Within r²SCAN, tetragonal MoZr₂Mg (P4/mmm, tetragonal) (uniaxial strain ∥ [001]: +2.25%, transverse dimensions constant) is found to have an avg. NN distance rNN of 2.948 Å, a shortest bond length from Mo to its first coordination sphere of 2.876 Å and a longest center-to-vertex distance in the Mo coordination polyhedron of 2.876 Å.

Ti3Te4 (P63/m) (on the lattice of Sb3Te4) was studied in r²SCAN, where its avg. NN distance rNN equals 2.803 Å and its mean distance between the titanium site and the 5 closest atoms equals 2.951 Å.

Within r²SCAN, In2Ga2As3Sb (P3m1) (+1.6% uniaxial strain along [1-100], other dimensions held) is found to have an avg. NN distance rNN of 2.563 Å, a shortest bond length from Sb to its first coordination sphere of 2.743 Å and a longest center-to-vertex distance in the Sb coordination polyhedron of 2.831 Å.

Within GGA-PBEsol, a (112̄0)-oriented rhombohedral Al₂Co₂Ti surface (R3m, rhombohedral) (8.2-Å-thick slab) is found to have an avg. NN distance rNN of 2.304 Å, a film thickness t from the outermost nuclear positions of 7.415 Å and a shortest nearest-neighbor distance of 2.171 Å.

a (1 0 1)-oriented tetragonal Al₄Sc₅La surface (P4/mmm, tetragonal) (13.2-Å-thick slab) was studied in r²SCAN, where its avg. NN distance rNN equals 2.934 Å, its film thickness t from the outermost nuclear positions equals 12.13 Å and its shortest nearest-neighbor distance equals 2.827 Å.

Within r²SCAN, the (110) surface of VMnAl2 (F-43m) (12.4 Å film) (remark: doubtful) is found to have an avg. NN distance rNN of 2.533 Å, a film thickness t from the outermost nuclear positions of 11.24 Å and a shortest nearest-neighbor distance of 2.512 Å.

a (1 0 0)-oriented monoclinic AlGa₂Fe₆ surface (C2/m, monoclinic) (5.9-Å-thick slab) was studied in r²SCAN, where its avg. NN distance rNN equals 2.468 Å, its film thickness t from the outermost nuclear positions equals 5.120 Å and its shortest nearest-neighbor distance equals 2.383 Å.

Within GGA-PBEsol, ZnMnGe (P4/nmm) (on the lattice of MgMnGe) is found to have an avg. NN distance rNN of 2.617 Å and a mean distance between the zinc site and the 9 closest atoms of 2.734 Å.

FeO4 (I-42m) (on the lattice of RuO4) was studied in HSE06+D3, where its avg. NN distance rNN equals 1.572 Å and its mean distance between the iron site and the 4 closest atoms equals 1.572 Å.

Within r²SCAN, LiB (P63/mmc) (on the lattice of IrB) is found to have an avg. NN distance rNN of 2.118 Å and a mean distance between the lithium site and the 6 closest atoms of 2.240 Å.

Within GGA-PBEsol, monoclinic In₂Cu₄Au₃ (C2/m, monoclinic) (remark: doubtful) is found to have an avg. NN distance rNN of 2.676 Å and a unit cell dimension a of 8.420 Å.

rhombohedral CdPb₄STe₄ (R3m, rhombohedral) (shear strain of +3.6% between the [112̄0] and [11̄00] directions) was studied in HSE, where its avg. NN distance rNN equals 3.031 Å, its shortest bond length from Pb to its first coordination sphere equals 2.906 Å and its longest center-to-vertex distance in the Pb coordination polyhedron equals 3.354 Å.

a (101̄0)-oriented trigonal Sn₆InCu₃Au₂ surface (P3̄m1, trigonal) (3.7-Å-thick slab) was studied in r²SCAN, where its avg. NN distance rNN equals 2.648 Å, its film thickness t from the outermost nuclear positions equals 2.277 Å and its shortest nearest-neighbor distance equals 2.621 Å.

Within r²SCAN, InGaPSb (P2221) (+3% biaxial strain in the (001) plane, other dimensions held) is found to have an avg. NN distance rNN of 2.581 Å, a shortest bond length from Sb to its first coordination sphere of 2.693 Å and a longest center-to-vertex distance in the Sb coordination polyhedron of 2.807 Å.

Within r²SCAN, the (100) surface of Hf2TiCrN4 (I-4m2) (6.6 Å film) is found to have an avg. NN distance rNN of 2.106 Å, a film thickness t from the outermost nuclear positions of 4.681 Å and a shortest nearest-neighbor distance of 1.980 Å.

tetragonal PbPtCd₂Sr (I4mm, tetragonal) (lattice parameters set to SrMg₂PtPb values) was studied in r²SCAN, where its avg. NN distance rNN equals 2.851 Å and its mean distance between the cadmium site and the 8 closest atoms equals 3.038 Å.

monoclinic ordered NbV₃Si₀.₅Ge₁.₅ (C2, monoclinic) (lattice parameters set to Hf₂V₆SiGe₃ values) was studied in GGA-PBEsol, where its avg. NN distance rNN equals 2.530 Å and its mean distance between the niobium site and the 15 closest atoms equals 2.948 Å.

Within GGA-PBEsol, cubic Co₂Ta (Fd3̄m, cubic) (lattice parameters set to PuCo₂ values) is found to have an avg. NN distance rNN of 2.587 Å and a mean distance between the tantalum site and the 16 closest atoms of 2.901 Å.

tetragonal KNa₂PS₄ (I4̄2m, tetragonal) (lattice parameters set to Na₂TlPS₄ values) was studied in r²SCAN, where its avg. NN distance rNN equals 2.389 Å and its mean distance between the potassium site and the 8 closest atoms equals 3.408 Å.

Within r²SCAN, the (001) surface of Ti2Ta2Zn (Fmmm) (11.0 Å film) is found to have an avg. NN distance rNN of 2.752 Å, a film thickness t from the outermost nuclear positions of 8.418 Å and a shortest nearest-neighbor distance of 2.747 Å.

Within GGA-PBEsol, NiBiF5 (C2/c) (spins 90° spiral) is found to have an avg. NN distance rNN of 2.015 Å.

Within GGA-PBEsol, tetragonal GaBaN (P4/nmm, tetragonal) (lattice parameters set to SrGaN values) is found to have an avg. NN distance rNN of 2.108 Å and a mean distance between the barium site and the 5 closest atoms of 2.690 Å.

Within r²SCAN, orthorhombic SnSi₁₁ (Pmm2, orthorhombic) (lattice parameters set to GeSi₁₁ values) is found to have an avg. NN distance rNN of 2.339 Å and a mean distance between the tin site and the 4 closest atoms of 2.516 Å.

Within HSE, a (112̄0)-oriented rhombohedral YLi₂RbCl₆ surface (R3̄, rhombohedral) (9.7-Å-thick slab) is found to have an avg. NN distance rNN of 2.489 Å, a film thickness t from the outermost nuclear positions of 9.248 Å and a shortest nearest-neighbor distance of 2.256 Å.

Within r²SCAN, rhombohedral AgPd₂IrO₆ (R3, rhombohedral) (lattice parameters set to IrNi₂AgO₆ values) is found to have an avg. NN distance rNN of 1.977 Å and a mean first-shell distance at the Pd site of 1.999 Å.

Within GGA-PBEsol, a (1 0 0)-oriented monoclinic IrV₉ surface (C2/m, monoclinic) (6.0-Å-thick slab) is found to have an avg. NN distance rNN of 2.460 Å, a film thickness t from the outermost nuclear positions of 4.642 Å and a shortest nearest-neighbor distance of 2.375 Å.

Within HSE, orthorhombic magnesium gallium oxide (Cmcm, orthorhombic) (lattice parameters set to MgAl₂O₄ values) is found to have an avg. NN distance rNN of 1.912 Å and a mean distance between the gallium site and the 6 closest atoms of 1.940 Å.

Within r²SCAN, Ag4Au5Zn (P2/m) (+1% uniaxial strain along [100], other dimensions held) is found to have an avg. NN distance rNN of 2.803 Å, a shortest bond length from Ag to its first coordination sphere of 2.859 Å and a longest center-to-vertex distance in the Ag coordination polyhedron of 3.145 Å.

The (001) surface of TaV2Ge6 (C222) (13.2 Å film) was studied in r²SCAN, where its avg. NN distance rNN equals 2.578 Å, its film thickness t from the outermost nuclear positions equals 11.48 Å and its shortest nearest-neighbor distance equals 2.517 Å.

A (100)-oriented film of Cu₅Pd₇ (~7 Å slab cut parallel to {10-10} of the hexagonal parent structure, with Li occupying the outermost Cu sites) was studied in GGA-PBEsol, where its avg. NN distance rNN equals 2.536 Å, its separation of the outermost nuclei along the surface normal equals 6.364 Å and its nearest-neighbour distance from a substitution site to the rest of the slab equals 2.592 Å.

a (0 0 1)-oriented tetragonal IrBa₂O₄ surface (I4/mmm, tetragonal) (19.8-Å-thick slab) was studied in r²SCAN, where its avg. NN distance rNN equals 2.226 Å, its film thickness t from the outermost nuclear positions equals 17.48 Å and its shortest nearest-neighbor distance equals 2.011 Å.

trirutile-type magnesium ditantalate ((001) in-plane biaxial strain of +3%, no out-of-plane cell relaxation) was studied in r²SCAN, where its avg. NN distance rNN equals 2.006 Å, its shortest bond length from O to its first coordination sphere equals 1.979 Å and its longest center-to-vertex distance in the O coordination polyhedron equals 2.173 Å.